Formula  Symmetry  Theory  Remark  Result
rhombohedral Zr₃PtS₆Se₂  R3̄m, no. 166  r²SCAN  -  hole effective mass (harmonic mean over directions) 0.540 m₀; Hill shear modulus 24.97 GPa; Young's modulus (Voigt–Reuss–Hill average) 62.80 GPa; stiffness matrix element C11 82.28 GPa; stiffness matrix element C12 25.33 GPa
trigonal ZrHf₂Pb₃O₉  P3m1, no. 156  PBEsol  -  hole effective mass (harmonic mean over directions) 0.880 m₀; Hill shear modulus 60.30 GPa; Young's modulus (Voigt–Reuss–Hill average) 157.7 GPa; stiffness matrix element C11 245.5 GPa; stiffness matrix element C12 105.8 GPa
Nb2Re2S7Te  Pm  r2SCAN+rVV10  -  hole effective mass (harmonic mean over directions) 1.045 m₀
trigonal TlMgAsCl₆  P312, no. 149  mBJ  -  hole effective mass (harmonic mean over directions) 1.579 m₀
LiSr2AgP2  P-6m2  r²SCAN  -  hole effective mass (harmonic mean over directions) 0.171 m₀
Rb2LiIrCl6  I4/m  r²SCAN  doubtful  hole effective mass (harmonic mean over directions) 2.139 m₀; Hill shear modulus 13.77 GPa; Young's modulus (Voigt–Reuss–Hill average) 35.46 GPa; stiffness matrix element C11 48.40 GPa; stiffness matrix element C12 14.04 GPa
monoclinic PtSnS₂Se₂  Cm, no. 8  LDA  -  hole effective mass (harmonic mean over directions) 0.478 m₀
tetragonal Pt₃Ti₃Ge₂Si  I4̄m2, no. 119  TASK  -  hole effective mass (harmonic mean over directions) 0.597 m₀